Simulation summary

Crystal & Space group & Theory & Remark & Total spin moment per formula unit [μB] \\
\hline
Fe6CoNi & P-6m2, No. 187 & SCAN & another spin order may be lower & 18.89 \\